| formula | symmetry | method | result |
|---|---|---|---|
| Cd3Te2Cl2 | I213 | r2SCAN+D3(BJ) | unit cell volume 800.0 Å³; number of formula units Z 4 |
| C$_{4}$CaMg$_{3}$N$_{8}$ | R-3m | DFT (PBEsol) | unit cell volume (hexagonal axes) 557.9 Å³; number of atoms in the cell 48; volume per atom 11.62 Å³ |